DFT results

In the lab, LiI (B1, Fm-3m) shows a density of 4.06 g/cm³. In the lab, LiI (Fm-3m) shows a cohesive energy of 129.7 kcal/mol (298 K). Calculations on zincblende LiI with PBE yield a density of 3.33 g/cc and an E<sub>coh</sub> of 2.70 eV/atom.
With r2SCAN, we obtain for FeCoRh<sub>2</sub> in Fm-3m, cubic a density of 10.09 g/cc, an E<sub>coh</sub> of 5.17 eV/atom and an electronic density of states at the Fermi level N(E<sub>F</sub>) of 0.70 per eV per atom.
With r2SCAN, we obtain for MnFeCo<sub>2</sub> in F-43m, cubic a density of 8.16 g/cc, an energy relative to competing phases of 178 meV atom⁻¹, an E<sub>coh</sub> of 4.36 eV/atom and an electronic density of states at the Fermi level N(E<sub>F</sub>) of 0.47 per eV per atom.
With r²SCAN+rVV10, we obtain for TaO<sub>2</sub>(CNO) in C2, monoclinic a density of 4.84 g/cc and an E<sub>coh</sub> of 6.18 eV/atom.
Calculations on Ag3V2F14 in R-3m with r²SCAN+U yield a density of 4.40 g/cc, an energy relative to competing phases of 29 meV atom⁻¹ and an electronic density of states at the Fermi level N(E<sub>F</sub>) of 0.29 per eV per atom.
Experimentally, LaP (Fm-3m) has a density of 5.22 g/cm³. Calculations on rocksalt LaP with PBEsol yield a density of 5.28 g/cc and an electronic density of states at the Fermi level N(E<sub>F</sub>) of 0.08 per eV per atom.
With r²SCAN+rVV10, we obtain for CaGa<sub>2</sub>Sb<sub>2</sub>O<sub>7</sub> in R32, rhombohedral a density of 4.75 g/cc, an energy relative to competing phases of 80 meV atom⁻¹ and an E<sub>coh</sub> of 4.85 eV/atom.
Calculations on Gd2NH3 in P-3m1 with r2SCAN yield a density of 8.41 g/cc, an energy relative to competing phases of -8 meV atom⁻¹, an E<sub>coh</sub> of 4.36 eV/atom and an electronic density of states at the Fermi level N(E<sub>F</sub>) of 0.02 per eV per atom.
With r²SCAN+rVV10, we obtain for K<sub>3</sub>Zn<sub>2</sub>F<sub>7</sub> in I4/mmm, tetragonal a density of 3.72 g/cc, an energy relative to competing phases of -1 meV atom⁻¹ and an E<sub>coh</sub> of 3.93 eV/atom.
Calculations on CuNbS2 in R3m with PBEsol yield a density of 5.66 g/cc and an electronic density of states at the Fermi level N(E<sub>F</sub>) of 0.06 per eV per atom.
Calculations on KEu<sub>2</sub>F<sub>7</sub> in Cmmm, orthorhombic with r2SCAN yield a density of 4.35 g/cc.
With r2SCAN, we obtain for RbZnIn<sub>2</sub>P<sub>3</sub> in Ama2, orthorhombic a density of 4.32 g/cc, an energy relative to competing phases of 27 meV atom⁻¹ and an E<sub>coh</sub> of 2.88 eV/atom.
With PBE, we obtain for DyOsB<sub>2</sub> in Pnma, orthorhombic a density of 12.43 g/cc, an energy relative to competing phases of -3 meV atom⁻¹ and an electronic density of states at the Fermi level N(E<sub>F</sub>) of 0.43 per eV per atom.
With r²SCAN+rVV10, we obtain for RaAuO<sub>2</sub> in P4/mmm, tetragonal a density of 10.65 g/cc, an energy relative to competing phases of 89 meV atom⁻¹, an E<sub>coh</sub> of 4.31 eV/atom and an electronic density of states at the Fermi level N(E<sub>F</sub>) of 0.11 per eV per atom.
Calculations on CoSbAs in P21/c with r2SCAN yield a density of 8.05 g/cc, an energy relative to competing phases of -11 meV atom⁻¹ and an E<sub>coh</sub> of 3.59 eV/atom.
With r2SCAN, we obtain for perovskite NdCuO<sub>3</sub> in Pnma, orthorhombic a density of 7.53 g/cc and an energy relative to competing phases of -7 meV atom⁻¹.
Calculations on LaPd<sub>2</sub>In in Fm-3m, cubic with r2SCAN yield a density of 9.08 g/cc, an energy relative to competing phases of 104 meV atom⁻¹, an E<sub>coh</sub> of 4.38 eV/atom and an electronic density of states at the Fermi level N(E<sub>F</sub>) of 0.56 per eV per atom.
Calculations on vacancy-ordered double perovskite Cs<sub>2</sub>SnI<sub>6</sub> with PBE yield a density of 4.36 g/cc, an energy relative to competing phases of -12 meV atom⁻¹ and an E<sub>coh</sub> of 2.31 eV/atom.
Calculations on Li<sub>4</sub>Bi<sub>2</sub>Te in Fmmm, orthorhombic with optB86b-vdW yield a density of 5.39 g/cc and an electronic density of states at the Fermi level N(E<sub>F</sub>) of 0.182 per eV per atom.
With r2SCAN, we obtain for WNi<sub>3</sub>Si<sub>4</sub> in R3, rhombohedral a density of 8.08 g/cc, an energy relative to competing phases of 137 meV atom⁻¹, an E<sub>coh</sub> of 5.37 eV/atom and an electronic density of states at the Fermi level N(E<sub>F</sub>) of 0.27 per eV per atom.
With r2SCAN, we obtain for CdAuSn in P6<sub>3</sub>/mmc, hexagonal a density of 10.74 g/cc, a mean NN distance of 2.894 angstrom, a cell length a of 5.140 angstrom, a unit-cell parameter c of 5.787 angstrom and an average distance from the Cd site to its 14 nearest neighbors of 3.243 angstrom.
With r2SCAN, we obtain for LiTaN2 in R-3m a density of 8.61 g/cc, an energy relative to competing phases of 47 meV atom⁻¹ and an E<sub>coh</sub> of 6.01 eV/atom.
Calculations on TlLaHf<sub>2</sub>S<sub>6</sub> in Pmn2<sub>1</sub>, orthorhombic with r²SCAN+rVV10 yield a density of 6.49 g/cc, an energy relative to competing phases of 0 meV atom⁻¹ and an E<sub>coh</sub> of 5.66 eV/atom.
With r2SCAN, we obtain for MnRhSn in P6<sub>3</sub>/mmc, hexagonal a density of 9.22 g/cc, an energy relative to competing phases of 19 meV atom⁻¹, an E<sub>coh</sub> of 4.38 eV/atom and an electronic density of states at the Fermi level N(E<sub>F</sub>) of 0.38 per eV per atom.